formula	space group	system	theory	remark	result
CaLaGa3S7	P21	F on S's site, site 2a at 0.19 0.0 0.11, in the growth that favours it most	r2SCAN with HSE06 band edges	-	ΔEf(q = +1) with the Fermi energy at the VBM -0.60 eV; ΔEf(q = -1) with the Fermi energy at the VBM 3.66 eV
ceria (CeO2)	Fm-3m	interstitial Al, in the growth that favours it most	r2SCAN with HSE06 band edges	further charges may be stable	ΔEf(q = +3) with the Fermi energy at the VBM -4.52 eV; ΔEf(q = +2) with the Fermi energy at the VBM -1.64 eV
zinc-blende GaAs	F-43m	Si on As's site, in the growth that favours it most	r2SCAN with HSE06 band edges	-	ΔEf(q = 0) with the Fermi energy at the VBM 0.90 eV; ΔEf(q = -1) with the Fermi energy at the VBM 0.93 eV
barium silver antimonide Ba2AgSb	Fm-3m	V(Ba), in the growth environment that most promotes this defect	r2SCAN+rVV10 with HSE06 band edges	further charges may be stable	ΔEf(q = -2) with the Fermi energy at the VBM 2.08 eV
CsSb(PO4)2	P-3	Tm on Sb's site, in the growth that favours it most	r2SCAN with HSE06 band edges	further charges may be stable	ΔEf(q = -1) with the Fermi energy at the VBM 5.28 eV; ΔEf(q = -2) with the Fermi energy at the VBM 7.87 eV
Ba2ZnBi2	Ibam	interstitial Bi, in the growth that favours it most	r2SCAN+rVV10 with HSE06 band edges	-	ΔEf(q = 0) with the Fermi energy at the VBM 1.96 eV; ΔEf(q = -1) with the Fermi energy at the VBM 1.97 eV
2H-CuAlO2	P63/mmc	Mg on Cu's site, in the growth that favours it most	r2SCAN with HSE06 band edges	-	ΔEf(q = +1) with the Fermi energy at the VBM 1.31 eV; ΔEf(q = 0) with the Fermi energy at the VBM 3.89 eV; ΔEf(q = -1) with the Fermi energy at the VBM 7.12 eV
B-tantalum(V) oxide	C2/c	Al(i), in the growth environment that most promotes this defect	r2SCAN with HSE06 band edges	further charges may be stable	ΔEf(q = +3) with the Fermi energy at the VBM -10.74 eV; ΔEf(q = +2) with the Fermi energy at the VBM -6.75 eV
barium aluminum niobate (Ba2AlNbO6)	Fm-3m	Tm(Ba), in the growth environment that most promotes this defect	r2SCAN with HSE06 band edges	further charges may be stable	ΔEf(q = +1) with the Fermi energy at the VBM -0.88 eV; ΔEf(q = 0) with the Fermi energy at the VBM 2.93 eV
lead tetraborate (PbB4O7)	Pmn21	Ge(B), Wyckoff site 4b, x = 0.12, y = 0.67, z = 0.49, growth conditions minimizing the defect formation energy	r2SCAN with HSE06 band edges	further charges may be stable	ΔEf(q = 0) with the Fermi energy at the VBM 3.84 eV; ΔEf(q = -1) with the Fermi energy at the VBM 7.31 eV; ΔEf(q = -2) with the Fermi energy at the VBM 12.94 eV; ΔEf(q = -3) with the Fermi energy at the VBM 18.46 eV
cerussite (lead carbonate)	Pnma	Li(i), in the growth environment that most promotes this defect	r2SCAN with HSE06 band edges	further charges may be stable	ΔEf(q = +1) with the Fermi energy at the VBM -2.02 eV; ΔEf(q = 0) with the Fermi energy at the VBM 1.83 eV
hafnium rhodium iridium arsenide Hf2RhIrAs2	Pm	Si(As), Wyckoff site 1b, x = 0.62, y = 0.5, z = 0.38, growth conditions minimizing the defect formation energy	r2SCAN with HSE06 band edges	-	ΔEf(q = 0) with the Fermi energy at the VBM 0.82 eV; ΔEf(q = -1) with the Fermi energy at the VBM 0.83 eV
W7MoSe16	P-6m2	interstitial Se, in the growth that favours it most	r2SCAN+rVV10 with HSE06 band edges	further charges may be stable	ΔEf(q = 0) with the Fermi energy at the VBM 3.77 eV; ΔEf(q = -1) with the Fermi energy at the VBM 5.18 eV; ΔEf(q = -2) with the Fermi energy at the VBM 6.33 eV
Ag2Ga2Te3Se	C2	F(Te), Wyckoff 2a (0, 0.71, 0), at the chemical potential limit that most favors the defect	r2SCAN+rVV10 with HSE06 band edges	-	ΔEf(q = +1) with the Fermi energy at the VBM 1.18 eV; ΔEf(q = 0) with the Fermi energy at the VBM 2.26 eV; ΔEf(q = -1) with the Fermi energy at the VBM 2.67 eV
germanium(IV) sulfide (GeS2)	P42/nmc	Ni(Ge), in the growth environment that most promotes this defect	r2SCAN+rVV10 with HSE06 band edges	further charges may be stable	ΔEf(q = 0) with the Fermi energy at the VBM 1.84 eV; ΔEf(q = -1) with the Fermi energy at the VBM 2.88 eV; ΔEf(q = -2) with the Fermi energy at the VBM 4.66 eV; ΔEf(q = -3) with the Fermi energy at the VBM 7.75 eV
BaMg(CO3)2	R-3	interstitial O, in the growth that favours it most	r2SCAN with HSE06 band edges	further charges may be stable	ΔEf(q = 0) with the Fermi energy at the VBM 2.89 eV; ΔEf(q = -1) with the Fermi energy at the VBM 5.50 eV; ΔEf(q = -2) with the Fermi energy at the VBM 8.10 eV
olivine-type calcium orthogermanate	-	Cl(O), Wyckoff position 8d at (0.16, 0.54, 0.28), chemical potential limit that minimizes the defect formation energy	r2SCAN with HSE06 band edges	-	ΔEf(q = +1) with the Fermi energy at the VBM -1.73 eV; ΔEf(q = 0) with the Fermi energy at the VBM 2.46 eV; ΔEf(q = -1) with the Fermi energy at the VBM 6.21 eV
Mg2InSbN4	Pmn21	In(Sb), in equilibrium with the host's decomposition products	r2SCAN with HSE06 band edges	-	ΔEf(q = +1) with the Fermi energy at the VBM 2.67 eV; ΔEf(q = -1) with the Fermi energy at the VBM 4.39 eV; ΔEf(q = -2) with the Fermi energy at the VBM 6.01 eV
cubic gallium(III) nitride	-	P(N), in the growth environment that most promotes this defect	r2SCAN with HSE06 band edges	-	ΔEf(q = +1) with the Fermi energy at the VBM 1.82 eV; ΔEf(q = 0) with the Fermi energy at the VBM 2.49 eV
ordered Mg0.25Zn0.75S	P-43m	V(Zn), in the growth environment that most promotes this defect	r2SCAN with HSE06 band edges	further charges may be stable	ΔEf(q = +4) with the Fermi energy at the VBM 1.59 eV; ΔEf(q = +3) with the Fermi energy at the VBM 1.42 eV; ΔEf(q = +2) with the Fermi energy at the VBM 1.62 eV; ΔEf(q = 0) with the Fermi energy at the VBM 2.87 eV; ΔEf(q = -1) with the Fermi energy at the VBM 3.56 eV; ΔEf(q = -2) with the Fermi energy at the VBM 5.12 eV
Ag2Ga2TeS3	C2	F(Te), in the growth environment that most promotes this defect	r2SCAN with HSE06 band edges	-	ΔEf(q = +1) with the Fermi energy at the VBM 0.27 eV; ΔEf(q = -1) with the Fermi energy at the VBM 3.14 eV
Cu2HgO4	I41/a	Hg vacancy, in equilibrium with the phases into which the crystal would decompose	r2SCAN with HSE06 band edges	further charges may be stable	ΔEf(q = +2) with the Fermi energy at the VBM 3.15 eV; ΔEf(q = +1) with the Fermi energy at the VBM 3.66 eV; ΔEf(q = 0) with the Fermi energy at the VBM 3.62 eV; ΔEf(q = -1) with the Fermi energy at the VBM 4.88 eV; ΔEf(q = -2) with the Fermi energy at the VBM 5.17 eV
calcium tetraborate (CaB4O7)	Pmn21	F(O), Wyckoff 2a (0, 0.78, 0.6), at the chemical potential limit that most favors the defect	r2SCAN with HSE06 band edges	further charges may be stable	ΔEf(q = +1) with the Fermi energy at the VBM -2.89 eV; ΔEf(q = -1) with the Fermi energy at the VBM 8.46 eV
magnesium cadmium zinc telluride MgCdZn2Te4	I-42m	Li(Cd), in the growth environment that most promotes this defect	r2SCAN+rVV10 with HSE06 band edges	further charges may be stable	ΔEf(q = 0) with the Fermi energy at the VBM 1.03 eV; ΔEf(q = -1) with the Fermi energy at the VBM 1.17 eV
platinum monosulfide (PtS)	P42/mmc	Ni(Pt), in the growth environment that most promotes this defect	r2SCAN with HSE06 band edges	further charges may be stable	ΔEf(q = 0) with the Fermi energy at the VBM 0.16 eV
RhPSe	P213	I(Se), in the growth environment that most promotes this defect	r2SCAN with HSE06 band edges	further charges may be stable	ΔEf(q = +1) with the Fermi energy at the VBM 1.56 eV; ΔEf(q = 0) with the Fermi energy at the VBM 3.39 eV
skutterudite Co2Ge3S3	-	V(Ge), Wyckoff position 18f (0.01, 0.84, 0.34), at the chemical potential limit most favorable to the defect	r2SCAN with HSE06 band edges	further charges may be stable	ΔEf(q = -1) with the Fermi energy at the VBM 2.25 eV; ΔEf(q = -2) with the Fermi energy at the VBM 2.36 eV; ΔEf(q = -3) with the Fermi energy at the VBM 3.46 eV; ΔEf(q = -4) with the Fermi energy at the VBM 4.85 eV
titanium tin oxide Ti3Sn7O20	Cmmm	Cr(Sn), 4l Wyckoff site, x = 0, y = 0.5, z = 0.1, chemical potential limit most favouring the defect	r2SCAN with HSE06 band edges	-	ΔEf(q = +2) with the Fermi energy at the VBM -1.13 eV; ΔEf(q = -1) with the Fermi energy at the VBM 2.30 eV
cubic Sc2O3	Ia-3	interstitial C, in the growth that favours it most	r2SCAN with HSE06 band edges	further charges may be stable	ΔEf(q = +4) with the Fermi energy at the VBM -5.53 eV; ΔEf(q = +3) with the Fermi energy at the VBM -2.76 eV; ΔEf(q = +1) with the Fermi energy at the VBM 2.41 eV; ΔEf(q = 0) with the Fermi energy at the VBM 6.06 eV
bismuth triselenide (Bi2Se3)	C2/m	As(Se), 4i site at (0.17, 0, 0.14), under the growth conditions most favorable for the defect	r2SCAN+rVV10 with HSE06 band edges	-	ΔEf(q = +1) with the Fermi energy at the VBM 0.73 eV; ΔEf(q = 0) with the Fermi energy at the VBM 1.24 eV; ΔEf(q = -1) with the Fermi energy at the VBM 1.29 eV
cubic antiperovskite Ca3BiN	-	H(i), in the growth environment that most promotes this defect	r2SCAN with HSE06 band edges	further charges may be stable	ΔEf(q = +1) with the Fermi energy at the VBM 0.12 eV; ΔEf(q = -1) with the Fermi energy at the VBM 2.12 eV
strontium hexafluorozirconate (SrZrF6)	Cmme	O(F), Wyckoff position 8m at (0, 0.08, 0.15), chemical-potential limit giving the lowest defect formation energy	r2SCAN with HSE06 band edges	-	ΔEf(q = +3) with the Fermi energy at the VBM -2.47 eV; ΔEf(q = +2) with the Fermi energy at the VBM -1.47 eV; ΔEf(q = +1) with the Fermi energy at the VBM 0.07 eV; ΔEf(q = 0) with the Fermi energy at the VBM 2.02 eV; ΔEf(q = -1) with the Fermi energy at the VBM 5.55 eV